Crystal & Space group & Functional & Remark & Result \\
\hline
Pt$_2$Pa & I4/mmm & r²SCAN & - & cell volume (12 atoms) 236.6 Å³; volume per atom 19.72 Å³ \\
Ti$_2$MgO$_4$ & Cmcm & r²SCAN & - & cell volume 272.9 Å³; number of formula units Z 4 \\
Sc2ZnIn & P4/mmm & r²SCAN & - & unit cell volume 81.32 Å³; number of atoms in the cell 4 \\
InCu$_2$ScO$_4$ & C2/m & SevenNet-l3i5 (machine-learned potential) & - & volume of the unit cell (16 atoms) 218.0 Å³; volume per atom 13.62 Å³ \\
Ga$_2$InNPAs & P1 & HSE06 & - & volume of the conventional unit cell 229.6 Å³; number of atoms in the cell 12 \\
TaCoCu4 & F-43m & LDA & - & conventional cell volume 279.7 Å³; number of formula units Z 4 \\
GaAl$_2$Pd$_3$Zr$_3$ & Amm2 & MACE-MPA-0 (machine-learned potential) & doubtful: it relaxed to a cell whose proportions differ from the given one's by over 8% & conventional cell volume (18 atoms) 322.5 Å³; volume per atom 17.92 Å³ \\
Al$_5$NbTi$_6$ & P2/m & r²SCAN & - & cell volume V 195.8 Å³; number of formula units Z 1 \\
HfZrN2 & P4/mmm & r²SCAN & - & volume of the unit cell 47.28 Å³; number of formula units Z 1 \\
V$_4$Ta$_5$Hf$_3$ & I4mm & PET-OMat-S (machine-learned potential) & - & cell volume V 426.4 Å³; number of formula units Z 2 \\
TiAl7 & Fm-3m & LDA & - & cell volume (32 atoms) 495.1 Å³ \\
GaUGe & Cc & r²SCAN & - & unit cell volume (Z = 4) 258.4 Å³; volume per atom 21.53 Å³ \\
Nb$_2$NaKSe$_6$ & Cmm2 & PBEsol & - & volume of the conventional unit cell (20 atoms) 508.8 Å³; volume per atom 25.44 Å³ \\
BaCs$_2$I$_4$ & Imma & PBE & - & unit cell volume (Z = 4) 1882 Å³ \\
LiTiNbO5 & I4/m & r²SCAN & - & conventional cell volume 1572 Å³; number of atoms in the cell 128; volume per atom 12.28 Å³ \\
CuAgNiCo & Pmm2 & HSE06 & - & conventional cell volume 54.61 Å³; number of formula units Z 1 \\
TcVN$_4$H$_4$ & Pmma & r²SCAN & - & volume of the conventional unit cell 160.2 Å³; number of formula units Z 2 \\
zinc-blende beryllium sulphide & F$\bar{4}$3m & revPBE & - & volume of the conventional unit cell (Z = 4) 118.4 Å³ \\
Cu$_3$K$_2$RbP$_2$ & R$\bar{3}$m & OFR2 & - & unit cell volume (hexagonal axes) 552.2 Å³; number of formula units Z 3 \\
TiZrC & R3m & MACE-MPA-0 (machine-learned potential) & - & cell volume V (hexagonal axes, 9 atoms) 136.0 Å³ \\
Al$_3$InN$_3$Sb & Pm & PBEsol & - & unit-cell volume 123.6 Å³; number of formula units Z 1 \\
BaScCuS3 & Cmcm & PBEsol & - & unit cell volume (24 atoms) 495.6 Å³; volume per atom 20.65 Å³ \\
AlNi$_2$NaO$_6$ & C2/m & r2SCAN+U+rVV10 & - & cell volume V (20 atoms) 221.4 Å³ \\
Ag8Al & I4/mmm & r²SCAN & - & unit cell volume 306.4 Å³; number of formula units Z 2 \\